Calculated properties

crystal	symmetry	method	remark	total magnetic moment per formula unit [μB]
V₁₂NiPt₃	Pmmm	DFT-r2SCAN	-	0.00
AlTaO4	I41md	r2SCAN+rVV10	-	0.00
YMn₂Co₂	I4/mmm	vdW-DF2	doubtful	0.00
RhPtSn	Pnma	DFT-r2SCAN	-	0.00
BaHf₂SnS₆	Pmc2₁	r2SCAN+rVV10	-	0.00
Cs₂GeRnF₆	I4/mmm	r2SCAN+rVV10	-	0.00
In₄As₂S₃	P6₃/mmc	r2SCAN+rVV10	-	0.00
NbSn	Cmcm	DFT-r2SCAN	-	0.00
Ni3Ir4Zn	P-6m2	DFT-r2SCAN	-	4.6
EuLiSF	P4/nmm	LDA (VWN)	another spin order may be lower	7.0
VIrSi	P6̄2m	OFR2	another spin order may be lower	1.58
TiVPtS₆	Cm	BEEF-vdW	another spin order may be lower	1.00
TlMn(BO₃)₂	P1̄	r2SCAN+U	-	0.00
BiGa3(NO2)4(NO3)16	I-4	HSE06+D3	-	0.00
CuCoPtNi	Pmmm	vdW-DF-C09	another spin order may be lower	2.58
Li₂Sc₅Ag	P6̄m2	DFT-PBE	-	0.00
SrZnB2O5	P-1	DFT-r2SCAN	-	0.00
TmNiSi₂	Cmcm	DFT-r2SCAN	4f moments left out	0.00
GeSeS	I2₁2₁2₁	r2SCANh	-	0.00
CaNiOS	Pmmm	SCAN	another spin order may be lower	1.17
Co₄Ni₃	P6₃/m	HSEsol	-	10.39
Ta₂VC₃	P3̄m1	DFT-r2SCAN	-	0.00
bixbyite-type nickel(III) oxide	-	DFT-HSE06	-	2.0
C6H14Cl4CoAs2	P21/c	SCAN+rVV10	another spin order may be lower	3.00
CaOs₂Ge₂	I4/mmm	DFT-PBEsol	-	0.00
V₂ReMn	Fm3̄m	DFT-r2SCAN	-	0.17
HfCoPdIn	P42/mmc	DFT (LDA)	doubtful; another spin order may be lower	0.61
Fe4GaB4	Immm	DFT-r2SCAN	-	7.01
RbBrF₂	I4/mcm	r2SCAN+rVV10	-	0.00
MoWO₄	P4/mmm	PBEsol+SOC	doubtful: a missing or small moment may come from starting with too little spin, or none	0.03
Ag₂Mn₂TeO₆	C2/m	DFT-r2SCAN	-	0.00
B2 uranium arsenide	-	HSEsol	-	2.87